DFT results

Cd2PbSiAs4 (I-42m) by r2SCAN → unit cell volume (Z = 2) 430.6 Å³
palladium nickel germanide (PdNiGe) (P4/nmm) by MACE-MPA-0 (machine-learned potential) → unit cell volume (6 atoms) 83.81 Å³
barium tin telluride (BaSn2Te3) (C2/m) by PBEsol → unit cell volume (Z = 2) 416.6 Å³, volume per atom 34.72 Å³
RuNiAl2 intermetallic (P4mm) by LDA → unit cell volume (12 atoms) 146.4 Å³
TaNbCN (P4/mmm) by PBEsol → unit cell volume (Z = 1) 42.91 Å³, volume per atom 10.73 Å³
khatyrkite (Al2Cu) by PET-OMAD-S (machine-learned potential) → unit cell volume 173.5 Å³, number of formula units Z 4, volume per atom 14.46 Å³
hafnium tin telluride (HfSnTe4) (P-3m1) by BEEF-vdW → unit cell volume (12 atoms) 408.0 Å³
MgHgTe10 (C2/m) by PBEsol → unit cell volume (24 atoms) 760.0 Å³
calcium tin fluoride (CaSnF4) (P4/nmm) by PBE+D3(BJ) → unit cell volume 182.0 Å³, number of atoms in the cell 12
manganese thorium iodide (MnThI6) (P-31c) by r²SCAN+U → unit cell volume (16 atoms) 713.9 Å³, volume per atom 44.62 Å³
MgSc3Ag2 intermetallic (P4/mmm) by LDA → unit cell volume (6 atoms) 119.2 Å³, volume per atom 19.87 Å³
BaCdS2 (Pnma) by r2SCAN → unit cell volume 437.0 Å³, number of formula units Z 4, volume per atom 27.31 Å³